| formula | symmetry | method | result |
|---|---|---|---|
| Sr2PdMoO6 | #12 | DFT (r2SCAN) | elastic stiffness C11 151 GPa; elastic stiffness C12 67.7 GPa; elastic stiffness C13 66.2 GPa; elastic stiffness C22 247 GPa; elastic stiffness C23 136 GPa; elastic stiffness C33 275 GPa |
| MgZnGe2O6 | #15 | DFT (r2SCAN) | elastic stiffness C46 25.6 GPa |